{"formula": "monoclinic SrSbO2F", "sg": "P2_1/m", "case": "at T = 300 K", "xc": "DFT (r2SCAN)", "median speed (heat carriers along the best direction) [km/s]": 2.1, "median lifetime (heat carriers along the best direction) [ps]": 3.4}